We ran PBE on MgCd5S6 (Cm) and found that its unit cell volume is 612.7 Å³, its number of formula units Z is 2 and its volume per atom is 25.53 Å³.
When ScIrSn (Imm2) is calculated with PBE, the unit cell volume is 690.1 Å³ and the number of atoms in the cell is 36.
We ran SevenNet-l3i5 (machine-learned potential) on Cu2Mn2AsSb (P4mm) (remark: not the ground state) and found that its unit cell volume is 93.50 Å³ and its number of formula units Z is 1.
We ran r2SCAN on rippite (KNbSi2O7) and found that its unit cell volume (Z = 4) is 626.1 Å³ and its volume per atom is 14.23 Å³.
We ran r2SCAN on Y3MnPt12 (P4/mmm) and found that its unit cell volume (16 atoms) is 266.4 Å³.
When Cu3Pt2Ta2O12 (Pn-3) is calculated with r²SCAN+U, the unit cell volume is 418.8 Å³ and the number of formula units Z is 2.
We ran r2SCAN on Ba2YNbO6 (I4/m) and found that its unit cell volume (20 atoms) is 302.0 Å³ and its volume per atom is 15.10 Å³.
When LiCa4Al3N6 (Im-3m) is calculated with SCAN, the unit cell volume (28 atoms) is 442.3 Å³ and the volume per atom is 15.80 Å³.
We ran PBEsol on NbNi2Ga (P4/mmm) and found that its unit cell volume is 51.18 Å³, its number of atoms in the cell is 4 and its volume per atom is 12.80 Å³.
We ran PBEsol on Mg3Hf5ZrIn3 (P-1) and found that its unit cell volume is 248.9 Å³ and its number of atoms in the cell is 12.
We ran PET-MAD-S 1.6 (machine-learned potential) on Ti12In2TlSn (P-6m2) and found that its unit cell volume is 287.9 Å³ and its number of formula units Z is 1.
When RbCuO (I4/mmm) is calculated with r²SCAN+U, the unit cell volume (24 atoms) is 521.8 Å³ and the volume per atom is 21.74 Å³.
When InSc3N4 (P-6m2) is calculated with r²SCAN+D3(BJ), the unit cell volume is 108.6 Å³ and the number of formula units Z is 1.
We ran EAM (force field) on PtPdNi2 (C2/m) and found that its unit cell volume (8 atoms) is 102.7 Å³.
When Li2CuSi (P63/mmc) is calculated with PBE, the unit cell volume (8 atoms) is 119.3 Å³.
When low cristobalite (silica) is calculated with rigid-ion Morse (force field), the unit cell volume (12 atoms) is 159.4 Å³ and the volume per atom is 13.28 Å³.
When scandium(III) telluride (Fddd) is calculated with r2SCAN, the unit cell volume (80 atoms) is 2429 Å³ and the volume per atom is 30.36 Å³.
When YVOSe2 (C2/m) is calculated with HISS, the unit cell volume (20 atoms) is 359.5 Å³.
When Hg2ZnS2Se (P3m1) is calculated with r²SCAN+rVV10, the unit cell volume (6 atoms) is 146.6 Å³.
We ran MACE-MPA-0 (machine-learned potential) on diiron silicide (P-3m1) and found that its unit cell volume is 65.78 Å³ and its number of atoms in the cell is 6.
When BaAgCuPb2 (P4/nmm) is calculated with r²SCAN+rVV10+SOC, the unit cell volume (10 atoms) is 259.9 Å³.
We ran r²SCAN+U on CuNiHfO4 (P4/nmm) and found that its unit cell volume (Z = 2) is 155.3 Å³ and its volume per atom is 11.09 Å³.
When V2CoB6 (R-3m) is calculated with PBE, the unit cell volume (hexagonal axes) is 210.6 Å³ and the number of formula units Z is 3.
We ran MACE-MPA-0 (machine-learned potential) on GeSi9 (I-4m2) and found that its unit cell volume is 413.6 Å³, its number of formula units Z is 2 and its volume per atom is 20.68 Å³.